Computed values

## VCr4Ir5 (P4/mmm)
r2SCAN results
ωp: 4.47 eV
RMS Fermi velocity: 3.05 ×10⁵ m/s
interconnect figure of merit ρλ: 8.63 ×10⁻¹⁶ Ω m²
minimum plasma frequency: 3.45 eV
plasma frequency along the direction where it is highest: 4.91 eV
resistivity scaling figure of merit ρλ for the best axis: 7.18 ×10⁻¹⁶ Ω m²

## Pd2Au3Ga2 (C2/m)
r2SCAN results
ωp: 6.68 eV
RMS Fermi velocity: 9.92 ×10⁵ m/s
interconnect figure of merit ρλ: 11.3 ×10⁻¹⁶ Ω m²
minimum plasma frequency: 5.30 eV
plasma frequency along the direction where it is highest: 7.52 eV
resistivity scaling figure of merit ρλ for the best axis: 9.36 ×10⁻¹⁶ Ω m²

## AgAu6Zn5 (Cmmm)
r2SCAN results
ωp: 8.34 eV
RMS Fermi velocity: 13.4 ×10⁵ m/s
interconnect figure of merit ρλ: 9.73 ×10⁻¹⁶ Ω m²
minimum plasma frequency: 7.92 eV
plasma frequency along the direction where it is highest: 8.57 eV
resistivity scaling figure of merit ρλ for the best axis: 9.27 ×10⁻¹⁶ Ω m²

## tetragonal Fr2CrBr4 (I4/mmm)
r²SCAN+U+rVV10 results
ωp: 1.43 eV
RMS Fermi velocity: 5.37 ×10⁵ m/s
interconnect figure of merit ρλ: 132 ×10⁻¹⁶ Ω m²
minimum plasma frequency: 0.14 eV
plasma frequency along the direction where it is highest: 1.75 eV
resistivity scaling figure of merit ρλ for the best axis: 88.7 ×10⁻¹⁶ Ω m²

## hexagonal TaMnB4 (P6/mmm)
r2SCAN results
ωp: 5.85 eV
RMS Fermi velocity: 6.37 ×10⁵ m/s
interconnect figure of merit ρλ: 9.61 ×10⁻¹⁶ Ω m²
minimum plasma frequency: 5.71 eV
plasma frequency along the direction where it is highest: 5.92 eV
resistivity scaling figure of merit ρλ for the best axis: 9.41 ×10⁻¹⁶ Ω m²

## SrIn3 (P63/mmc)
r2SCAN results
ωp: 5.17 eV
RMS Fermi velocity: 6.98 ×10⁵ m/s
interconnect figure of merit ρλ: 14.1 ×10⁻¹⁶ Ω m²
minimum plasma frequency: 4.51 eV
plasma frequency along the direction where it is highest: 6.28 eV
resistivity scaling figure of merit ρλ for the best axis: 10.1 ×10⁻¹⁶ Ω m²

## orthorhombic Mg7Rh2Sn2 (Immm)
r2SCAN results
ωp: 4.89 eV
RMS Fermi velocity: 7.47 ×10⁵ m/s
interconnect figure of merit ρλ: 16.2 ×10⁻¹⁶ Ω m²
minimum plasma frequency: 4.44 eV
plasma frequency along the direction where it is highest: 5.25 eV
resistivity scaling figure of merit ρλ for the best axis: 13.9 ×10⁻¹⁶ Ω m²

## cubic Co3Si (Fm-3m)
r2SCAN results
ωp: 6.61 eV
RMS Fermi velocity: 5.00 ×10⁵ m/s
interconnect figure of merit ρλ: 7.64 ×10⁻¹⁶ Ω m²
transport spin polarization Pt: 79 %

## orthorhombic Sc2Zn4Al3 (Cmce)
r2SCAN results
ωp: 3.90 eV
RMS Fermi velocity: 4.09 ×10⁵ m/s
interconnect figure of merit ρλ: 14.5 ×10⁻¹⁶ Ω m²
minimum plasma frequency: 2.98 eV
plasma frequency along the direction where it is highest: 4.66 eV
resistivity scaling figure of merit ρλ for the best axis: 10.4 ×10⁻¹⁶ Ω m²

## cubic Ca12Pd6Bi (Im-3)
r2SCAN results
ωp: 2.02 eV
RMS Fermi velocity: 2.90 ×10⁵ m/s
interconnect figure of merit ρλ: 39.4 ×10⁻¹⁶ Ω m²

## tetragonal Ta2FeB2 (P4/mbm)
r2SCAN results
ωp: 3.25 eV
RMS Fermi velocity: 3.64 ×10⁵ m/s
interconnect figure of merit ρλ: 18.8 ×10⁻¹⁶ Ω m²
minimum plasma frequency: 3.23 eV
plasma frequency along the direction where it is highest: 3.26 eV
resistivity scaling figure of merit ρλ for the best axis: 18.6 ×10⁻¹⁶ Ω m²

## tetragonal Pd5InSe2 (I4/mmm)
r²SCAN+rVV10 results
ωp: 2.85 eV
RMS Fermi velocity: 3.62 ×10⁵ m/s
interconnect figure of merit ρλ: 23.5 ×10⁻¹⁶ Ω m²
minimum plasma frequency: 1.72 eV
plasma frequency along the direction where it is highest: 3.28 eV
resistivity scaling figure of merit ρλ for the best axis: 18.1 ×10⁻¹⁶ Ω m²

## Heusler UNi2Sn
r2SCAN results
ωp: 2.56 eV
RMS Fermi velocity: 1.76 ×10⁵ m/s
interconnect figure of merit ρλ: 17.1 ×10⁻¹⁶ Ω m²

## hexagonal YSc5Ga3 (P63/mcm)
r2SCAN results
ωp: 2.48 eV
RMS Fermi velocity: 2.40 ×10⁵ m/s
interconnect figure of merit ρλ: 21.3 ×10⁻¹⁶ Ω m²
minimum plasma frequency: 2.21 eV
plasma frequency along the direction where it is highest: 2.96 eV
resistivity scaling figure of merit ρλ for the best axis: 14.9 ×10⁻¹⁶ Ω m²

## orthorhombic CaCu2Al5 (Immm)
r2SCAN results
ωp: 5.21 eV
RMS Fermi velocity: 8.28 ×10⁵ m/s
interconnect figure of merit ρλ: 16.2 ×10⁻¹⁶ Ω m²
minimum plasma frequency: 4.58 eV
plasma frequency along the direction where it is highest: 6.17 eV
resistivity scaling figure of merit ρλ for the best axis: 12.1 ×10⁻¹⁶ Ω m²

## monoclinic Ni2Ru2Rh (C2/m)
r2SCAN results
ωp: 4.74 eV
RMS Fermi velocity: 3.18 ×10⁵ m/s
interconnect figure of merit ρλ: 7.68 ×10⁻¹⁶ Ω m²
minimum plasma frequency: 3.90 eV
plasma frequency along the direction where it is highest: 5.23 eV
resistivity scaling figure of merit ρλ for the best axis: 6.59 ×10⁻¹⁶ Ω m²